DFT (r2SCAN) gives YFeGa (P4/nmm) (+1% biaxial strain in the (110) plane) a lattice strain perpendicular to the (110) planes of -0.429 %. DFT (r2SCAN) gives YMn2Co2 (I4/mmm) (+0.5% biaxial strain in the (110) plane) (remark: doubtful) a lattice strain perpendicular to the (110) planes of -0.363 %.